| Crystal | Symmetry | Method | Result |
|---|---|---|---|
| 1T-TiSeS | P3m1 | LDA | cell volume (3 atoms) 55.65 Å³ |
| Ti₂Zn | P6̄2m | PBEsol | volume of the conventional unit cell 93.85 Å³; number of formula units Z 2 |
| Dy₃FeGe₃ | C2/m | r2SCAN+rVV10 | volume of the conventional unit cell (Z = 4) 577.1 Å³ |
| NiSc₄N₃ | P4/mmm | r²SCAN | unit-cell volume (16 atoms) 202.6 Å³ |
| Th5Sn4 | P63/mcm | r²SCAN | unit cell volume (Z = 2) 538.7 Å³ |
| MgNi2B2 | C2/c | r²SCAN | unit cell volume 216.0 Å³; number of formula units Z 4; volume per atom 10.80 Å³ |
| BaSr(O2)2 | P4/mmm | r2SCAN+rVV10 | cell volume (6 atoms) 90.78 Å³ |
| BaRhCoSnSi | Imm2 | vdW-DF2 | volume of the conventional unit cell 241.8 Å³; number of formula units Z 2 |
| YSiBO5 | P-1 | r²SCAN | volume of the conventional unit cell (16 atoms) 144.3 Å³; volume per atom 9.020 Å³ |
| Ni₂TiS₄ | Imma | r²SCAN | cell volume V 469.0 Å³; number of atoms in the cell 28; volume per atom 16.75 Å³ |
| TmOCl | R3̄m | vdW-DF3-opt2 | cell volume (hexagonal axes) 330.1 Å³; number of atoms in the cell 18 |
| alpha-As2Te3 | C2/m | r2SCAN+D3(BJ) | conventional cell volume (20 atoms) 580.1 Å³ |
| Hf₃N₂O₃ | Cmc2₁ | PBEsol | conventional cell volume 441.8 Å³; number of formula units Z 4 |
| C₃H₅CuN₄S | P2₁/c | r2SCAN+rVV10 | cell volume 565.6 Å³; number of formula units Z 4 |
| LiGaTiGeO₆ | P1 | r²SCAN | unit cell volume (10 atoms) 103.2 Å³; volume per atom 10.32 Å³ |
| AuAsTe₂ | P3m1 | PBEsol | unit cell volume 122.1 Å³; number of formula units Z 1; volume per atom 30.54 Å³ |